DFT results

ordered InP$_{0.125}$As$_{0.75}$Sb$_{0.125}$ in R3m was studied in PET-OMat-S (machine-learned potential), where its volume of the unit cell (hexagonal axes, 48 atoms) equals 1444 Å³ and its volume per atom equals 30.07 Å³.
Within MACE-MPA-0 (machine-learned potential), the Ti-Al-Mo-Ni compound TiAl$_{5}$Mo$_{3}$Ni$_{3}$ in Cmm2 is found to have a unit cell volume (Z = 2) of 330.9 Å³.
Within WC, the Lu-Au compound LuAu$_{3}$ in Pmmn is found to have a unit-cell volume of 149.7 Å³ and a number of formula units Z of 2.
Within DFT (r2SCAN), the La-Co-Sn compound La$_{9}$Co$_{2}$Sn$_{3}$ in P$\bar{3}$m1 is found to have a cell volume of 427.1 Å³, a number of atoms in the cell of 14 and a volume per atom of 30.51 Å³.
CuAsSe4 in C2/c was studied in DFT-PBEsol, where its unit cell volume (Z = 4) equals 585.1 Å³ and its volume per atom equals 24.38 Å³.
Within r2SCAN+D3(BJ), AgP$_{2}$BiSe$_{6}$ in R$\bar{3}$ is found to have a unit cell volume (hexagonal axes) of 1533 Å³ and a number of formula units Z of 6.
Within r2SCAN-L, YSc$_{2}$SiC in P4/mmm is found to have a cell volume V of 93.92 Å³, a number of formula units Z of 1 and a volume per atom of 18.78 Å³.
zinc-blende ZnSe was studied in MACE-MPA-0+D3(BJ) (machine-learned potential), where its unit cell volume (Z = 4) equals 182.6 Å³ and its volume per atom equals 22.83 Å³.
TbNiGe$_{2}$ (terbium nickel germanide) in Cmcm was studied in revTPSS, where its conventional cell volume (16 atoms) equals 276.2 Å³.
the U-Pt-Au compound UPt$_{2}$Au$_{2}$ in I4/mmm was studied in DFT (r2SCAN), where its conventional cell volume equals 186.3 Å³ and its number of formula units Z equals 2.
Within DFT-PBEsol, rock-salt NaCl in Fm-3m is found to have a unit-cell volume (Z = 4) of 175.1 Å³ and a volume per atom of 21.89 Å³.
Within DFT-PBEsol, WS2 in P42/mnm is found to have a unit cell volume of 108.0 Å³ and a number of formula units Z of 2.
Bi3TeS6 in P-1 was studied in r2SCAN+rVV10, where its volume of the unit cell equals 1059 Å³ and its number of formula units Z equals 4.
the Ti-Pt-Cu compound TiPt$_{9}$Cu$_{2}$ in P4/mmm was studied in DFT (r2SCAN), where its unit cell volume (12 atoms) equals 176.1 Å³.
rhombohedral In$_{2}$O$_{3}$ was studied in hybrid DFT (HSE06), where its cell volume V (hexagonal axes) equals 380.5 Å³ and its number of formula units Z equals 6.
the Ag-Ca-Bi compound Ag$_{4}$CaBi$_{2}$ in R$\bar{3}$m was studied in DFT (LDA), where its unit cell volume (hexagonal axes) equals 456.7 Å³ and its number of atoms in the cell equals 21.